Within r2SCAN+rVV10 with HSE06 band edges, the nickel nitride (11$\bar{2}$1) (P6$_3$22)/In$_4$Sn$_3$O$_{12}$(100) (P$\bar{1}$) contact, fit 2 (remark: this method failed a lab check: a barrier's change between two metals on one substrate) is found to have an n-SBH of -0.256 eV and a p-SBH of 3.04 eV.
Within r2SCAN+rVV10 with HSE06 band edges, the interface between silver(001) and hafnium oxide (210) (polar orthorhombic hafnia type) is found to have an n-SBH of 2.60 eV.
Within r2SCAN+rVV10 with HSE06 band edges, the Ni$_3$Sn$_4$(100) (C2/m)/cadmium silicon arsenide (110) (I$\bar{4}$2d) contact (remark: this method failed a lab check: a barrier's change between two metals on one substrate) is found to have an n-SBH of 0.849 eV and a p-SBH of 0.605 eV.
Within r2SCAN+rVV10 with HSE06 band edges, the Cu$_3$Au(100) (Pm$\bar{3}$m)/lutetium nitride (100) (Fm$\bar{3}$m) contact (remark: this method failed a lab check: a barrier's change between two metals on one substrate) is found to have an n-SBH of 0.0660 eV and a p-SBH of 0.998 eV.
Within r2SCAN+rVV10 with HSE06 band edges, P4/mbm Mo3B2(100) on C2/c BiO2(11-1) (remark: this method failed a lab check: a barrier's change between two metals on one substrate) is found to have an n-SBH of 0.284 eV and a p-SBH of 2.03 eV.
La$_5$Si$_3$ in contact with silicon(001), with interfacial Al was studied in r2SCAN with HSE06 band edges (remark: this method failed its lab check), where its n-SBH equals 0.37 eV and its p-SBH equals 0.75 eV.
Within r2SCAN+rVV10 with HSE06 band edges, the interface between CuAu(101) and rock salt-structured lithium chloride (001) is found to have an n-SBH of 4.38 eV.
Within r2SCAN with HSE06 band edges, ZrMo2 on SiGe(001) (remark: this method failed its lab check) is found to have an n-SBH of 0.51 eV and a p-SBH of 0.52 eV.